| Compound | Space group | System | Theory | Remark | Result |
|---|---|---|---|---|---|
| Li<sub>2</sub>VWO<sub>6</sub> | No. 1 | - | DFT-HSE06 | - | largest magnitude of the magnetisation integrated over one V-centred atomic sphere 0.72 μ_B |
| potassium dichloroargentate(I) (KAgCl<sub>2</sub>) | No. 14 | - | r²SCAN+rVV10 | - | theoretical smallest direct gap 2.79 eV |
| Zr<sub>5</sub>Si<sub>3</sub>/Ga<sub>2</sub>AsSb(110) | - | - | r²SCAN with HSE06 band edges | this method failed a lab check: a barrier's change between two contacts on one III–V crystal; this method failed a lab check: a barrier's change between two nitrides or other such compounds on Si or Ge | E<sub>c</sub> − E<sub>F</sub> at the interface 0.14 eV; E<sub>F</sub> − E<sub>v</sub> at the interface 0.27 eV |
| BaF6Nb | No. 166 | - | DFT-r2SCAN | - | formation enthalpy -3.6 eV per atom |
| TlCaYCl<sub>6</sub> | No. 163 | - | r²SCAN+rVV10 shifted to the HSE06 gap | - | static index of refraction (electronic only) 1.75; ε<sub>∞</sub> 3.05; index of refraction at 589 nm 1.78; birefringence in the long-wavelength limit 0.011; birefringence at 589 nm 0.011; reciprocal dispersive power 33 |
| TaV<sub>2</sub>O<sub>6</sub> | No. 38 | - | r²SCAN+U | without LO-TO splitting | highest optical phonon frequency at Γ 825 cm^-1 |
| Ca2Al2Sn2O9 | Pbcn | Ca vacancy | r²SCAN with HSE06 band edges | - | E<sub>ZPL</sub> (electron capture, initial charge -1) 2.76 eV; d<sub>FC</sub> (electron capture, initial charge state -1) 1.22 eV; average phonon energy for electron capture in charge state -1 63 meV; lower limit of the Huang-Rhys parameter for electron capture at q = -1 19.2; classical ΔE<sub>b</sub> for nonradiative electron capture at charge -1 0.48 eV; emission peak energy for radiative electron capture in charge state -1 1.54 eV |
| Pd<sub>4</sub>Au<sub>2</sub>Zn<sub>3</sub> | No. 12 | - | DFT-r2SCAN | - | interband ε<sub>2</sub> averaged over 800–2500 nm 24 |
| AsPO5 | C2/c | holes | HSE06 + spin-orbit coupling | - | maximum power factor per unit relaxation time (PF/τ) at 300 K 15 ×10¹⁰ W/(m K² s); maximum power factor per unit relaxation time (PF/τ) at 600 K 26 ×10¹⁰ W/(m K² s); maximum power factor per unit relaxation time (PF/τ) at 900 K 29 ×10¹⁰ W/(m K² s) |
| YTi<sub>2</sub>Pt<sub>9</sub> | No. 123 | - | DFT-r2SCAN | - | interband ε<sub>2</sub> averaged over 800–2500 nm 31 |
| VPd9Ga2 | P4/mmm | - | DFT-r2SCAN | - | average partial charge on vanadium by Bader partitioning 1.31 e; average partial charge on palladium by Bader partitioning -0.29 e; average partial charge on gallium by Bader partitioning 0.67 e |
| Sr3CaPt2 | C2/m | - | DFT-r2SCAN | metallic, and in good metals electrons carry most of the heat | Pugh ratio (K/G) 1.96; speed of sound (longitudinal) 2.92 km s⁻¹; v<sub>t</sub> 1.61 km s⁻¹; average sound velocity 1.80 km s⁻¹; Debye temperature 164 K; κ<sub>ph</sub>,min 0.32 W m-1 K-1 |